Computed values

crystal & functional & remark & result \\
\hline
glassy Si–Hf–Pb–O (19.9 at.% Si, 10.1 at.% Hf, 4.9 at.% Pb and 65 at.% O) & r2SCAN with HSE06's shift & a learned potential made the glass & calculated E$_{g}$ (Tauc) 5.070 eV; refractive index at 633 nm 1.758 \\
glassy Si–Y–O–N (39.5 at.% Si, 2.1 at.% Y, 11.1 at.% O and 47.3 at.% N) & r2SCAN with HSE06's shift & a learned potential made the glass & calculated E$_{g}$ (Tauc) 4.570 eV; refractive index at 633 nm 1.980 \\
glassy Al–Zr–Hf–Ti–O (11.3 at.% Al, 10.2 at.% Zr, 9.5 at.% Hf, 4.2 at.% Ti and 64.8 at.% O) & r2SCAN with HSE06's shift & a learned potential made the glass & calculated E$_{g}$ (Tauc) 4.305 eV; refractive index at 633 nm 2.055 \\
glassy GeTeS (atomic ratio Ge:Te:S = 36:14:50) & r2SCAN with HSE06's shift & a learned potential made the glass; this method failed a lab check: Tauc gap, between like materials & calculated E$_{g}$ (Tauc) 1.40 eV \\
glassy Al–La–Hf–Zr–O (25.2 at.% Al, 7.8 at.% La, 3.5 at.% Hf, 2.3 at.% Zr and 61.2 at.% O) & r2SCAN with HSE06's shift & a learned potential made the glass & calculated E$_{g}$ (Tauc) 5.850 eV; refractive index at 633 nm 1.839 \\
glassy GeTeSe (atomic ratio Ge:Te:Se = 30:28:42) & r2SCAN with HSE06's shift & a learned potential made the glass; this method failed a lab check: Tauc gap, between like materials & calculated E$_{g}$ (Tauc) 0.977 eV \\
glassy Hf–Si–O (24.3 at.% Hf, 9 at.% Si and 66.7 at.% O) & r2SCAN with HSE06's shift & a learned potential made the glass & calculated E$_{g}$ (Tauc) 5.71 eV; refractive index at 633 nm 1.940 \\
amorphous Al76Si14Sr10 oxide & r2SCAN with HSE06's shift & a learned potential made the glass & calculated E$_{g}$ (Tauc) 5.724 eV; refractive index at 633 nm 1.642 \\
glassy Hf–Y–O–N (31.8 at.% Hf, 4.8 at.% Y, 48.9 at.% O and 14.6 at.% N) & r2SCAN with HSE06's shift & a learned potential made the glass & calculated E$_{g}$ (Tauc) 3.89 eV; refractive index at 633 nm 2.245 \\
amorphous Si34Ge27Te39 & r2SCAN with HSE06's shift & a learned potential made the glass; this method failed a lab check: Tauc gap, between like materials & calculated E$_{g}$ (Tauc) 0.738 eV \\
glassy GeTeS (atomic ratio Ge:Te:S = 20:12:68) & r2SCAN with HSE06's shift & a learned potential made the glass; this method failed a lab check: Tauc gap, between like materials & calculated E$_{g}$ (Tauc) 1.698 eV \\
glassy GeAsTeSe (atomic ratio Ge:As:Te:Se = 26:5:44:25) & r2SCAN with HSE06's shift & a learned potential made the glass; this method failed a lab check: Tauc gap, between like materials & calculated E$_{g}$ (Tauc) 0.819 eV \\
glassy GeAsSe (atomic ratio Ge:As:Se = 21:48:31) & r2SCAN with HSE06's shift & a learned potential made the glass; this method failed a lab check: Tauc gap, between like materials & calculated E$_{g}$ (Tauc) 1.143 eV \\
glassy GeSbSeS (atomic ratio Ge:Sb:Se:S = 35:31:25:9) & r2SCAN with HSE06's shift & a learned potential made the glass; this method failed a lab check: Tauc gap, between like materials & calculated E$_{g}$ (Tauc) 0.484 eV \\
glassy GeSeS (atomic ratio Ge:Se:S = 42:30:28) & r2SCAN with HSE06's shift & a learned potential made the glass; this method failed a lab check: Tauc gap, between like materials & calculated E$_{g}$ (Tauc) 1.365 eV \\
glassy Al–Y–Si–O (27.3 at.% Al, 9.9 at.% Y, 2.4 at.% Si and 60.5 at.% O) & r2SCAN with HSE06's shift & a learned potential made the glass & calculated E$_{g}$ (Tauc) 5.885 eV; refractive index at 633 nm 1.753 \\